Calculated properties

Calculations on Pd₇AuTe₂ [I4/mmm, no. 139] with r²SCAN yield a shear modulus of 25.0 GPa, a Young's modulus of 70.7 GPa, a Poisson coefficient of 0.41, a density ρ of 11 g/cm^3, a bulk modulus −V(∂P/∂V) of 135 GPa and a universal anisotropy index (5G_V/GR + KV/KR − 6) of 3.1.

Calculations on RbCuPdSe₅ [P2₁/m, no. 11] with r²SCAN yield a shear modulus of 13.8 GPa, a Young's modulus of 35.2 GPa, a Poisson coefficient of 0.28, a density ρ of 5.21 g/cm^3, a bulk modulus −V(∂P/∂V) of 24.5 GPa and a universal anisotropy index (5G_V/GR + KV/KR − 6) of 1.6.

With r²SCAN, we obtain for Mn₂Al₉ [Amm2, no. 38] a shear modulus of 63 GPa and a Young's modulus of 154 GPa.

Calculations on Y₄In₂O [I4/mmm, no. 139] with r²SCAN yield a shear modulus of 44 GPa and a Young's modulus of 110 GPa.

With r2SCAN+rVV10, we obtain for BaSi₂S₅ [Fd3̄m, no. 227] a shear modulus of 16.4 GPa, a Young's modulus of 42.6 GPa, a Poisson coefficient of 0.30, a density ρ of 2.96 g/cm^3, a bulk modulus −V(∂P/∂V) of 35.6 GPa and a universal anisotropy index (5G_V/GR + KV/KR − 6) of 0.74.

With r²SCAN, we obtain for Y₂ZnO₄ [C2/m, no. 12] a shear modulus of 59.4 GPa, a Young's modulus of 155 GPa, a Poisson coefficient of 0.30, a density ρ of 5.18 g/cm^3, a bulk modulus −V(∂P/∂V) of 123 GPa and a universal anisotropy index (5G_V/GR + KV/KR − 6) of 0.80.

Calculations on SrCaPdAl [R3m, no. 160] with r2SCAN+rVV10 yield a shear modulus of 7.2 GPa, a Young's modulus of 20.0 GPa, a Poisson coefficient of 0.38, a density ρ of 3.43 g/cm^3, a bulk modulus −V(∂P/∂V) of 25.2 GPa and a universal anisotropy index (5G_V/GR + KV/KR − 6) of 1.5.

With r²SCAN, we obtain for Nb₂OF₅ [I4/mmm, no. 139] a shear modulus of 39 GPa and a Young's modulus of 106 GPa.

With r2SCAN+rVV10, we obtain for C₂₀H₂₀S₂ [P1̄, no. 2] a shear modulus of 4.0 GPa, a Young's modulus of 10.7 GPa, a Poisson coefficient of 0.35, a density ρ of 1.37 g/cm^3, a bulk modulus −V(∂P/∂V) of 10.3 GPa and a universal anisotropy index (5G_V/GR + KV/KR − 6) of 14.

Calculations on LaRuIrP₂ [P4/nmm, no. 129] with r²SCAN yield a shear modulus of 90.4 GPa, a Young's modulus of 231 GPa, a Poisson coefficient of 0.28, a density ρ of 9.66 g/cm^3, a bulk modulus −V(∂P/∂V) of 171 GPa and a universal anisotropy index (5G_V/GR + KV/KR − 6) of 0.04.

With r2SCAN+rVV10, we obtain for TaSiSe [P4/nmm, no. 129] a shear modulus of 41.0 GPa, a Young's modulus of 102 GPa, a Poisson coefficient of 0.25, a density ρ of 8.65 g/cm^3, a bulk modulus −V(∂P/∂V) of 50.3 GPa and a universal anisotropy index (5G_V/GR + KV/KR − 6) of 7.1.

With r²SCAN, we obtain for Ba₅Ag₆ [Cmmm, no. 65] a shear modulus of 11.7 GPa, a Young's modulus of 30.1 GPa, a Poisson coefficient of 0.29, a density ρ of 5.78 g/cm^3, a bulk modulus −V(∂P/∂V) of 23.8 GPa and a universal anisotropy index (5G_V/GR + KV/KR − 6) of 0.29.

With r²SCAN, we obtain for PdTi2Se4 [C2/m] a shear modulus of 31.5 GPa, a Young's modulus of 82.7 GPa, a Poisson coefficient of 0.31, a density ρ of 6.13 g/cm^3, a bulk modulus −V(∂P/∂V) of 73.8 GPa and a universal anisotropy index (5G_V/GR + KV/KR − 6) of 0.62.

With r²SCAN, we obtain for HoPS [Pnma, no. 62] a shear modulus of 59.1 GPa, a Young's modulus of 145 GPa, a Poisson coefficient of 0.23, a density ρ of 6.45 g/cm^3, a bulk modulus −V(∂P/∂V) of 89.7 GPa and a universal anisotropy index (5G_V/GR + KV/KR − 6) of 0.38.

Calculations on Sc₆Ni₅Pt [Cmmm, no. 65] with r²SCAN yield a shear modulus of 48.9 GPa, a Young's modulus of 129 GPa, a Poisson coefficient of 0.32, a density ρ of 6.57 g/cm^3, a bulk modulus −V(∂P/∂V) of 122 GPa and a universal anisotropy index (5G_V/GR + KV/KR − 6) of 0.03.

With r2SCAN+U, we obtain for Ba8Gd4Cu12O27 [C2/m] a shear modulus of 55 GPa and a Young's modulus of 142 GPa.